When the La-Co-In compound La₆CoIn₂ in P6̄2m is calculated with r2SCAN meta-GGA, the cell volume (9 atoms) is 280.4 Å³. When HfOS (hafnium oxysulfide) in P4/nmm is calculated with HSE06 hybrid DFT, the cell volume is 79.24 Å³ and the number of atoms in the cell is 6. We ran r2SCAN meta-GGA on LaCu6As2 in P4/mmm and found that its cell volume (9 atoms) is 139.8 Å³. We ran DFT (PBEsol) on BaHBrCl in Pm and found that its cell volume is 206.8 Å³ and its number of formula units Z is 2. When ordered Zr₀.₅Ti₀.₅Si in Pmmn is calculated with DFT (PBE), the cell volume (8 atoms) is 134.4 Å³. We ran r2SCAN meta-GGA on Ag2InAlS2Se2 in P1 and found that its cell volume is 196.0 Å³ and its number of formula units Z is 1. When RbLiH2I4 in I222 is calculated with DFT-LDA, the cell volume (16 atoms) is 487.0 Å³. We ran r²SCAN+rVV10 on Ca₆S₅Te in C2/m and found that its cell volume (24 atoms) is 583.5 Å³ and its volume per atom is 24.31 Å³. We ran PET-MAD-S 1.6 (machine-learned potential) on TaRh2Zn in P4/mmm and found that its cell volume is 58.37 Å³ and its number of formula units Z is 1. When calcium magnesium selenide (CaMg₅Se₆) in C2/m is calculated with r²SCAN-L, the cell volume is 507.9 Å³ and the number of atoms in the cell is 24. When RuO₃ (ruthenium trioxide) in P2₁/c is calculated with r²SCAN+rVV10, the cell volume (Z = 4) is 173.0 Å³ and the volume per atom is 10.81 Å³. We ran TM on Ti3Ir2PtAl3 in P-62m and found that its cell volume (9 atoms) is 136.3 Å³ and its volume per atom is 15.15 Å³.